Calculated properties

formula; symmetry; method; ΔE(VB1–VB2) [eV]
potassium niobium chloride K2Nb3Cl9; #12; r2SCAN+rVV10; 0.85